formula & space group & method & remark & result \\
\hline
Al2SrSb2 & R-3m, no. 166 & HSE06+SOC & - & relaxation-time-normalized electrical conductivity of the undoped crystal parallel to the a axis at 300 K 0.0067 ×10¹⁸ per Ω m s; relaxation-time-normalized electrical conductivity of the undoped crystal parallel to the a axis at 600 K 0.29 ×10¹⁸ per Ω m s; relaxation-time-normalized electrical conductivity of the undoped crystal parallel to the a axis at 900 K 1.3 ×10¹⁸ per Ω m s; undoped conductivity σ along lattice vector c divided by scattering time τ at 300 K 0.0094 ×10¹⁸ per Ω m s; undoped conductivity σ along lattice vector c divided by scattering time τ at 600 K 0.39 ×10¹⁸ per Ω m s; undoped conductivity σ along lattice vector c divided by scattering time τ at 900 K 1.6 ×10¹⁸ per Ω m s \\
AlNb4C3 MAX phase & - & r2SCAN+SOC & The undoped crystal's own electrons and holes change the coefficient by 10 μV/K or more up to 10²¹ per cm³ at 300 K, up to 10²¹ at 600 K and up to 10²¹ at 900 K, and the second set's often at heavier doping and lower temperature too. Those values, of which some even have their sign reversed, hang on the overlap, and on giving electrons and holes the same relaxation time. r2SCAN can close a real gap. HSE06 gives these bands no gap & relaxation-time-normalized electrical conductivity of the undoped crystal parallel to the a axis at 300 K 240 ×10¹⁸ per Ω m s; relaxation-time-normalized electrical conductivity of the undoped crystal parallel to the a axis at 600 K 240 ×10¹⁸ per Ω m s; relaxation-time-normalized electrical conductivity of the undoped crystal parallel to the a axis at 900 K 240 ×10¹⁸ per Ω m s \\
anti-NiAs-type RhB & - & HSE06+SOC & - & relaxation-time-normalized electrical conductivity of the undoped crystal parallel to the a axis at 300 K 440 ×10¹⁸ per Ω m s; relaxation-time-normalized electrical conductivity of the undoped crystal parallel to the a axis at 600 K 440 ×10¹⁸ per Ω m s; relaxation-time-normalized electrical conductivity of the undoped crystal parallel to the a axis at 900 K 440 ×10¹⁸ per Ω m s; undoped conductivity σ along lattice vector c divided by scattering time τ at 300 K 640 ×10¹⁸ per Ω m s; undoped conductivity σ along lattice vector c divided by scattering time τ at 600 K 640 ×10¹⁸ per Ω m s; undoped conductivity σ along lattice vector c divided by scattering time τ at 900 K 630 ×10¹⁸ per Ω m s \\
IrAsSe & Pca21, no. 29 & r2SCAN+SOC & - & relaxation-time-normalized electrical conductivity of the undoped crystal parallel to the a axis at 900 K 0.0018 ×10¹⁸ per Ω m s; conductivity-to-relaxation-time ratio (undoped, b direction, 900 K) 0.0016 ×10¹⁸ per Ω m s; undoped conductivity σ along lattice vector c divided by scattering time τ at 900 K 0.0019 ×10¹⁸ per Ω m s \\
WYB4 & Pbam, no. 55 & HSE06+SOC & - & relaxation-time-normalized electrical conductivity of the undoped crystal parallel to the a axis at 300 K 0.00073 ×10¹⁸ per Ω m s; relaxation-time-normalized electrical conductivity of the undoped crystal parallel to the a axis at 600 K 0.15 ×10¹⁸ per Ω m s; relaxation-time-normalized electrical conductivity of the undoped crystal parallel to the a axis at 900 K 1.2 ×10¹⁸ per Ω m s; conductivity-to-relaxation-time ratio (undoped, b direction, 300 K) 0.00046 ×10¹⁸ per Ω m s; conductivity-to-relaxation-time ratio (undoped, b direction, 600 K) 0.086 ×10¹⁸ per Ω m s; conductivity-to-relaxation-time ratio (undoped, b direction, 900 K) 0.65 ×10¹⁸ per Ω m s \\
SrAs & P-62m, no. 189 & HSE06+SOC & - & relaxation-time-normalized electrical conductivity of the undoped crystal parallel to the a axis at 300 K 1.4e-05 ×10¹⁸ per Ω m s; relaxation-time-normalized electrical conductivity of the undoped crystal parallel to the a axis at 600 K 0.0077 ×10¹⁸ per Ω m s; relaxation-time-normalized electrical conductivity of the undoped crystal parallel to the a axis at 900 K 0.080 ×10¹⁸ per Ω m s; undoped conductivity σ along lattice vector c divided by scattering time τ at 300 K 8.4e-05 ×10¹⁸ per Ω m s; undoped conductivity σ along lattice vector c divided by scattering time τ at 600 K 0.051 ×10¹⁸ per Ω m s; undoped conductivity σ along lattice vector c divided by scattering time τ at 900 K 0.60 ×10¹⁸ per Ω m s \\
RhSeF & P3m1 & HSE06+SOC & - & σ/τ (undoped, 900 K) 0.00016 ×10¹⁸ per Ω m s \\
CsGeTaS5 & P-1 & HSE06+SOC & - & σ/τ (undoped, 900 K) 0.00039 ×10¹⁸ per Ω m s \\
Cu2Bi2O2TeS & P4mm, no. 99 & r2SCAN+SOC & The undoped crystal's own electrons and holes change the coefficient by 10 μV/K or more up to 10²⁰ per cm³ at 300 K, up to 10²⁰ at 600 K and up to 10²¹ at 900 K, and the second set's often at heavier doping and lower temperature too. Those values hang on the gap, and on giving electrons and holes the same relaxation time. r2SCAN usually makes a gap too narrow. HSE06 gives these bands a gap of 0.27 eV & σ/τ (undoped, 300 K) 1.4 ×10¹⁸ per Ω m s; σ/τ (undoped, 600 K) 5.8 ×10¹⁸ per Ω m s; σ/τ (undoped, 900 K) 11 ×10¹⁸ per Ω m s \\
Sr4CaTe5 & I4/mmm & r2SCAN+SOC & - & σ/τ (undoped, 900 K) 0.00011 ×10¹⁸ per Ω m s \\
SnZn2Te4 & P-42m, no. 111 & HSE06+SOC & - & σ/τ (undoped, 300 K) 0.018 ×10¹⁸ per Ω m s; σ/τ (undoped, 600 K) 0.36 ×10¹⁸ per Ω m s; σ/τ (undoped, 900 K) 1.4 ×10¹⁸ per Ω m s \\